Calculated properties

- O4SbSc (space group P21/c): RPA@r²SCAN enthalpy of formation -2.57 eV/atom